Simulation summary

Within DFT (r2SCAN), SnGa5Y3O14 [P321, No. 150] is found to have a maximum electronic contribution to the Pockels coefficient of 0.69 pm/V.
SrNb6O16 [Amm2] was studied in DFT (r2SCAN), where its maximum electronic contribution to the Pockels coefficient equals 0.25 pm/V.
Within DFT (r2SCAN), AlBiO3 [P4mm, No. 99] is found to have a maximum electronic contribution to the Pockels coefficient of 1.17 pm/V.